DFT results

r²SCAN+rVV10 run on La4Bi2SbSe [P2/m] finished: R(450 nm) = 36 %, R(550 nm) = 35 %, R(633 nm) = 35 %, R(650 nm) = 35 %
r2SCAN meta-GGA run on tetragonal Ti2MnRh2CuAl2 [No. 115] finished: R(450 nm) = 54 %, R(550 nm) = 55 %, R(633 nm) = 54 %, R(650 nm) = 53 %
r2SCAN meta-GGA run on orthorhombic Ca6PdZn5 [No. 65] finished: R(450 nm) = 47 %, R(550 nm) = 46 %, R(633 nm) = 60 %, R(650 nm) = 65 %
r2SCAN meta-GGA run on orthorhombic Ti3Nb [No. 59] finished: R(450 nm) = 56 %, R(550 nm) = 58 %, R(633 nm) = 58 %, R(650 nm) = 58 %
r2SCAN meta-GGA run on monoclinic Cu3Ag3Zn2 [No. 6] finished: R(450 nm) = 62 %, R(550 nm) = 84 %, R(633 nm) = 89 %, R(650 nm) = 90 %
r2SCAN meta-GGA run on Ga2Al5 [R-3m] finished: R(450 nm) = 97 %, R(550 nm) = 97 %, R(633 nm) = 97 %, R(650 nm) = 97 %
r²SCAN+rVV10 run on YTe3 [Cmcm] finished: R(450 nm) = 33 %, R(550 nm) = 42 %, R(633 nm) = 64 %, R(650 nm) = 65 %
r2SCAN meta-GGA run on orthorhombic MgHf2TiN4 [No. 74] finished: R(450 nm) = 17 %, R(550 nm) = 16 %, R(633 nm) = 45 %, R(650 nm) = 49 %
r2SCAN meta-GGA run on MoMnPt6 [P4/mmm] finished: R(450 nm) = 63 %, R(550 nm) = 67 %, R(633 nm) = 65 %, R(650 nm) = 65 %
r2SCAN meta-GGA run on monoclinic BaPt3Ge2 [No. 12] finished: R(450 nm) = 45 %, R(550 nm) = 50 %, R(633 nm) = 57 %, R(650 nm) = 57 %
r2SCAN meta-GGA run on tetragonal Y2Pd9Zn [No. 123] finished: R(450 nm) = 58 %, R(550 nm) = 51 %, R(633 nm) = 46 %, R(650 nm) = 46 %
r2SCAN meta-GGA run on trigonal Zr2NiPd3Al2 [No. 156] finished: R(450 nm) = 50 %, R(550 nm) = 46 %, R(633 nm) = 40 %, R(650 nm) = 38 %
r2SCAN meta-GGA run on hexagonal ScZr3Ti2 [No. 189] finished: R(450 nm) = 60 %, R(550 nm) = 58 %, R(633 nm) = 57 %, R(650 nm) = 57 %
r2SCAN meta-GGA run on La2Ru3RhGe4 [P-4m2] finished: R(450 nm) = 39 %, R(550 nm) = 49 %, R(633 nm) = 46 %, R(650 nm) = 46 %
r2SCAN meta-GGA run on tetragonal Nb2PtGa [No. 123] finished: R(450 nm) = 58 %, R(550 nm) = 60 %, R(633 nm) = 63 %, R(650 nm) = 64 %
r2SCAN meta-GGA run on orthorhombic PtZn2Al [No. 59] finished: R(450 nm) = 54 %, R(550 nm) = 54 %, R(633 nm) = 56 %, R(650 nm) = 56 %